Computed values

When orthorhombic Ba3PtAs4 (Immm) is calculated with r²SCAN+rVV10, the number of electrons in occupied 5p states per Ba atom is 6.0, the centroid of the occupied Ba 5p PDOS (EF = 0) is -13.86 eV, the number of electrons in occupied 5d states per Pt atom is 9.0, the centroid of the occupied Pt 5d PDOS (EF = 0) is -3.52 eV, the number of electrons in occupied 4s states per As atom is 1.7 and the centroid of the occupied As 4s PDOS (EF = 0) is -10.89 eV.